| Crystal | Space group | Theory | Remark | Net magnetic moment [μB/formula unit] |
|---|---|---|---|---|
| K2CdGeSe4 | I-42m | r2SCAN+rVV10 | - | 0.00 |
| NaCuMnGeO4 | Pc | r2SCAN+U | the magnetic order is undecided | 5.00 |
| MgCr2O4 | Fd-3m | DFT (PBE) | not the ground state | 6.00 |
| BiThGeTaO8 | I-4 | hybrid DFT (HSE06) | - | 0.00 |
| orthorhombic BiCa₄Se₂Br | Cmmm, No. 65 | r2SCAN+rVV10 | - | 0.00 |
| CdI2-type silicon(IV) sulfide | - | r2SCAN+D4 | - | 0.00 |
| Th3AsN3 | P42/mnm | DFT (r2SCAN) | - | 0.00 |